DFT results

Crystal; Symmetry; Method; Result
arsenopyrite-type FeSbS; -; DFT (r2SCAN); "volume of the conventional unit cell 197.4 Å³; number of formula units Z 4"
CdZn2Se2S; Cmc2_1; r²SCAN+rVV10; "volume of the conventional unit cell 556.3 Å³; number of atoms in the cell 24; volume per atom 23.18 Å³"
BN; P-6m2; rev-vdW-DF2; "volume of the conventional unit cell 35.54 Å³; number of atoms in the cell 4"
Ti6Al2O; Fm-3m; r²SCAN+D3(BJ); volume of the conventional unit cell (36 atoms) 529.9 Å³